DFT results

MACE-MPA-0 (machine-learned potential) run on HfZrSi2S8 (I-4m2) finished: conventional cell volume = 514.2 Å³, number of atoms in the cell = 24
rMS-RPBEl run on CuIn (P63/mmc) finished: cell volume (4 atoms) = 74.95 Å³, volume per atom = 18.74 Å³
r2SCAN run on NaGdGe₂₈Te₆Se₂₄ (Pm) finished: unit-cell volume = 1532 Å³, number of atoms in the cell = 60
r2SCAN run on CaCo₂B₂ (Cccm) finished: conventional cell volume = 483.6 Å³, number of atoms in the cell = 40
PET-OMat-S (machine-learned potential) run on LaCe₇ (Fm3̄m) finished: unit cell volume = 875.1 Å³, number of atoms in the cell = 32
PBEsol run on AlIn₃O₆ (Pm) finished: volume of the unit cell = 121.5 Å³, number of formula units Z = 1
PET-OMat-S (machine-learned potential) run on AgCu₂Sb (F4̄3m) finished: volume of the conventional unit cell (16 atoms) = 270.8 Å³
PBE run on mercury indium selenide (HgIn₂Se₄) (I4̄) finished: conventional cell volume (14 atoms) = 427.1 Å³
r2SCAN-L run on TaIr (I4₁/amd) finished: unit cell volume = 129.3 Å³, number of atoms in the cell = 8
r2SCAN run on Yb3Ag3Ge2As (P-62m) finished: conventional cell volume = 186.7 Å³, number of atoms in the cell = 9
PET-OMat-S (machine-learned potential) run on Mg3Zn2CdTe6 (P31m) finished: conventional cell volume (Z = 1) = 397.4 Å³
PBEsol run on Sn₂Te₃ (P1) finished: conventional cell volume = 305.9 Å³, number of formula units Z = 2, volume per atom = 30.59 Å³
MACE-MPA-0+D3(BJ) (machine-learned potential) run on LiLa₂AuO₂S₂ (P4̄m2) finished: unit cell volume = 138.7 Å³, number of formula units Z = 1
PBE run on GaBAs₂ (P4̄m2) finished: cell volume (4 atoms) = 74.47 Å³
r2SCAN run on LaNiAsH₂ (P6̄m2) finished: volume of the conventional unit cell = 66.70 Å³, number of formula units Z = 1
SOGGA run on dialuminum trisulfide (Al₂S₃) (Cc) finished: unit cell volume = 418.0 Å³, number of formula units Z = 4